Simulation summary

Task: estimate the PET-OMat-S (machine-learned potential) result for cubic AlAs (+1% uniaxial strain along [111], other dimensions held).
Answer: ΔE vs. the undeformed cell 1.005 meV atom⁻¹ and uniaxial normal stress (compression negative) 1.346 GPa